Calculated properties

When tetragonal Ba3ZrHf2O9 in #123 is calculated with r2SCAN meta-GGA, the unit cell volume is 220.1 Å³ and the number of formula units Z is 1.
We ran BEEF-vdW on double hexagonal close-packed lanthanum metal and found that its unit cell volume is 150.2 Å³ and its number of atoms in the cell is 4.
When In2AlP2As in Cm is calculated with DFT (PBEsol), the unit cell volume (24 atoms) is 587.1 Å³.
We ran DFT-LDA on InAlPBi in Pm and found that its unit cell volume (Z = 2) is 220.8 Å³.